We ran r²SCAN on the niobium silicide Nb4Si (P4bm) and found that its conventional cell volume is 1372 Å³ and its number of formula units Z is 16.
When GeSi3 (P3m1) is calculated with GGA-PBEsol, the conventional cell volume is 82.47 Å³ and the number of formula units Z is 1.
When Zn3(PO4)2 (P-1) is calculated with r²SCAN, the conventional cell volume is 288.1 Å³, the number of atoms in the cell is 26 and the volume per atom is 11.08 Å³.
When V2MgSrNa2O8 (P-3m1) is calculated with r²SCAN, the conventional cell volume is 180.9 Å³, the number of atoms in the cell is 14 and the volume per atom is 12.92 Å³.
When intermetallic TaCu3 (P-6m2) is calculated with EAM (force field), the conventional cell volume is 53.92 Å³ and the number of atoms in the cell is 4.
We ran r²SCAN on GeZrO4 (Pmn21) and found that its conventional cell volume is 133.3 Å³ and its number of formula units Z is 2.
We ran PET-OMAD-S (machine-learned potential) on Ta3CN2 (Pmm2) and found that its conventional cell volume (Z = 2) is 137.7 Å³.
We ran r2SCAN+D3(BJ)-ATM on the rubidium lithium bromide RbLiBr2 (Immm) and found that its conventional cell volume is 492.7 Å³, its number of formula units Z is 4 and its volume per atom is 30.80 Å³.
We ran r2SCAN+U on PuRb2O2Cl4 (C2/m) and found that its conventional cell volume (18 atoms) is 490.0 Å³.
We ran r2SCAN+rVV10 on α-diantimony tritelluride and found that its conventional cell volume (hexagonal axes) is 492.6 Å³ and its number of atoms in the cell is 15.
We ran GGA-PBEsol on magnesium metagermanate (MgGeO3) (R32) and found that its conventional cell volume (hexagonal axes) is 290.8 Å³ and its number of atoms in the cell is 30.
When Na2Be4(B2O5)(BO3)2 (P1) is calculated with vdW-DF3-opt2, the conventional cell volume (168 atoms) is 1616 Å³ and the volume per atom is 9.620 Å³.